Q: What does r²SCAN give for Sn2GaFe3 (P6/mmm)?
A: The resistivity–mean free path product along the worst axis is 65.4 ×10⁻¹⁶ Ω m².

Q: What does r²SCAN give for SnIr2Mg2 (C2/c)?
A: The resistivity–mean free path product along the worst axis is 116 ×10⁻¹⁶ Ω m².

Q: What does r²SCAN give for TiYGe4 (Amm2)?
A: The resistivity–mean free path product along the worst axis is 61.0 ×10⁻¹⁶ Ω m².

Task: estimate the r²SCAN result for Zn2AgBa3 (P4/mmm).
Answer: resistivity–mean free path product along the worst axis 20.6 ×10⁻¹⁶ Ω m²

Task: estimate the r²SCAN result for Zn9Co2Y (I4_1/amd).
Answer: resistivity–mean free path product along the worst axis 25.7 ×10⁻¹⁶ Ω m²

Task: estimate the r2SCAN+rVV10 result for TaHfSe4 (C2/m).
Answer: resistivity–mean free path product along the worst axis 220 ×10⁻¹⁶ Ω m²

Q: What does r²SCAN give for InAu2Ca3 (P4/mmm)?
A: The resistivity–mean free path product along the worst axis is 21.7 ×10⁻¹⁶ Ω m².

Task: estimate the r²SCAN result for Ba2Pt6SiSb (C2/m).
Answer: resistivity–mean free path product along the worst axis 40.7 ×10⁻¹⁶ Ω m²

Task: estimate the r²SCAN result for Sn2Ag5Sr (Immm).
Answer: resistivity–mean free path product along the worst axis 17.5 ×10⁻¹⁶ Ω m²

Task: estimate the r²SCAN result for Mn2Sc2GeSiC (Cm).
Answer: resistivity–mean free path product along the worst axis 57.2 ×10⁻¹⁶ Ω m² and charge-current spin polarization P_j -3 %

Task: estimate the r²SCAN result for Au5In (C2/m).
Answer: resistivity–mean free path product along the worst axis 9.88 ×10⁻¹⁶ Ω m²

Q: What does r²SCAN give for LuMg3Rh4 (R-3m)?
A: The resistivity–mean free path product along the worst axis is 11.7 ×10⁻¹⁶ Ω m².